hybrid DFT (HSE06) predicts that Y4GeTe2S (space group P2/m) has a calculated electronic band gap of 0.00 eV. HSEsol gives Zr3Pd2Ni2P4 (space group Pm) a calculated electronic band gap of 0.00 eV. r2SCAN0 gives BaCa7Te8F48 (space group I4mm) a calculated electronic band gap of 7.03 eV. DFT (LDA) predicts that Bi-IV has a calculated electronic band gap of 0.00 eV. Experimentally, Bi (phase not stated) has a band gap of 0.8 eV (monolayer, planar honeycomb bonded to SiC(0001), topologically nontrivial gap). hybrid DFT (HSE06) predicts that the copper magnesium nickel oxide Cu3MgNi4O12 (space group Im-3) has a calculated electronic band gap of 0.00 eV. hybrid DFT (HSE06) predicts that BeHg2Zn2Te5 (space group R3m) has a calculated electronic band gap of 0.92 eV. hybrid DFT (HSE06) gives the strontium titanium nitride Sr4TiN4 (space group P-1) a calculated electronic band gap of 1.97 eV. hybrid DFT (HSE06) predicts that CaAlPO (space group Pmc2_1) has a calculated electronic band gap of 2.94 eV. hybrid DFT (HSE06) predicts that Mg7SBr12 (space group R-3) has a calculated electronic band gap of 5.12 eV. HSE06@PBE gives WMoSSe3 (space group P2_1/m) (pressure: 1 GPa) a calculated electronic band gap of 1.25 eV. DFT (r2SCAN) predicts that the lithium actinium plutonium oxide Li2AcPuO6 (space group R-3) has a calculated electronic band gap of 2.18 eV. r2SCAN+rVV10 predicts that Te2SO3 (space group P-6m2) has a calculated electronic band gap of 0.00 eV. OFR2 gives the molybdenum silicide MoSi (space group P2_13) a calculated electronic band gap of 0.00 eV. HSEsol gives Y3SbSe2 (space group Immm) a calculated electronic band gap of 0.00 eV. DFT (r2SCAN) gives LiNdCo26Ni14InAl3B12 (space group R3m) (remark: 4f levels left out) a calculated electronic band gap of 0.00 eV. SCAN+rVV10 gives MgZrPt4Ga2 intermetallic (space group Amm2) ((001) plane strained biaxially by +3%) a calculated electronic band gap of 0.00 eV.